Calculated properties

isotropic Eliashberg theory in r²SCAN gives Ni2RhIn3 (Cmmm) a superconducting critical temperature Tc (isotropic Migdal–Eliashberg, r2SCAN) of 0.0 K.
isotropic Eliashberg theory in r²SCAN gives Pb₂La₄I₃ (P3̄m1) a superconducting critical temperature Tc (isotropic Migdal–Eliashberg, r2SCAN) of 0.0 K.